Computed values

Formula & Symmetry & Method & Result \\
\hline
Cu8ZnCdO10 & R-3m & DFT (PBE) & unit cell volume (hexagonal axes) 601.5 Å³; number of atoms in the cell 60 \\
SnO (tin monoxide) & Fm-3m & r2SCAN meta-GGA & unit-cell volume 130.8 Å³; number of atoms in the cell 8 \\
O5SbV & C2/c & r2SCAN meta-GGA & unit cell volume (28 atoms) 402.9 Å³; volume per atom 14.39 Å³ \\
CoSnTb & Pnma & DFT (PBE) & conventional cell volume (12 atoms) 246.0 Å³; volume per atom 20.50 Å³ \\
BrF5RbRu & P2_1/m & r2SCAN meta-GGA & cell volume V (Z = 2) 315.5 Å³ \\
AlB2-type chromium diboride & P6/mmm & MACE-MPA-0 (machine-learned potential) & conventional cell volume (3 atoms) 22.56 Å³; volume per atom 7.520 Å³ \\
Al6AsP2Sb3 & P3m1 & AM05 & unit cell volume 302.5 Å³; number of formula units Z 1 \\
Cr4InMoV6 & Immm & r²SCAN+rVV10 & unit cell volume (Z = 2) 317.7 Å³; volume per atom 13.24 Å³ \\
GeRu2Ta & I4/mmm & r2SCAN meta-GGA & unit cell volume (8 atoms) 117.8 Å³; volume per atom 14.73 Å³ \\
B2Co3Ni & Fmm2 & PET-OMat-S (machine-learned potential) & cell volume V (24 atoms) 207.9 Å³ \\
Cs2MoO2S2 & C2/c & DFT (PBEsol) & unit cell volume (28 atoms) 787.0 Å³; volume per atom 28.11 Å³ \\
BaCd3Te4 & P3_121 & r²SCAN+rVV10 & conventional cell volume (Z = 3) 876.0 Å³ \\
Ca2PbF6 & P-3m1 & r²SCAN+rVV10 & unit cell volume (9 atoms) 130.7 Å³ \\
CoMn3NiPt & P4mm & AM05 & volume of the unit cell (6 atoms) 74.98 Å³ \\
Bi4S3Te3 & C2/m & PBE+D3(BJ) & unit cell volume 603.0 Å³; number of formula units Z 2 \\
Al3GaPSb3 & Amm2 & DFT (PBEsol) & unit cell volume 429.7 Å³; number of formula units Z 2; volume per atom 26.86 Å³ \\
Be6NiZn & R-3m & DFT (PBEsol) & conventional cell volume (hexagonal axes, 24 atoms) 210.8 Å³ \\
Te2O5 (ditellurium pentoxide) & P2_1 & r2SCAN meta-GGA & unit cell volume (Z = 2) 199.5 Å³; volume per atom 14.25 Å³ \\
TiMo2NbC2 & Pm & DFT (PBEsol) & unit cell volume (6 atoms) 76.07 Å³ \\
AuTe2Cl & Cmcm & DFT (PBE) & unit cell volume (16 atoms) 452.9 Å³ \\
paraelectric lithium niobate & R-3c & DFT (PBEsol) & conventional cell volume (hexagonal axes) 316.5 Å³; number of formula units Z 6 \\
ordered Sc0.5Ga0.5N & R-3m & r2SCAN meta-GGA & conventional cell volume (hexagonal axes, 12 atoms) 124.4 Å³ \\
Al2CrGa2 & Fmmm & vdW-DF3-opt1 & unit cell volume 353.4 Å³; number of formula units Z 4; volume per atom 17.67 Å³ \\
defect stannite zinc indium selenide & - & r2SCAN meta-GGA & conventional cell volume (Z = 2) 385.8 Å³ \\
Rh2PtCu2Al3 & Cmm2 & PET-MAD-S 1.6 (machine-learned potential) & unit cell volume (Z = 2) 215.9 Å³ \\
Ag & Fm-3m & EAM (force field) & conventional cell volume 68.40 Å³; number of atoms in the cell 4 \\
Be2TeO & P-4m2 & r2SCAN meta-GGA & cell volume (4 atoms) 54.30 Å³ \\
GeMn4Ni & P4/mcc & DFT (PBE) & cell volume 160.6 Å³; number of formula units Z 2 \\
Ta2W3S10 & Cm & rVV10 & cell volume V 570.8 Å³; number of formula units Z 2; volume per atom 19.03 Å³ \\
Hg3MgSe3Te & Pmm2 & rMS-RPBEl & cell volume 245.9 Å³; number of formula units Z 1 \\
wurtzite cadmium selenide & - & r2SCAN meta-GGA & unit cell volume 115.5 Å³; number of formula units Z 2 \\
ordered InP0.5As0.5 & P3m1 & HISS & volume of the unit cell (12 atoms) 318.0 Å³ \\